At the r²SCAN level, cubic Pt3Mg in Pm-3m shows a theoretical density of 16.58 g/cm3, an E_compound − E_competing phases of -54 meV atom⁻¹ and a Fermi-level density of states of 1.00 per eV per atom.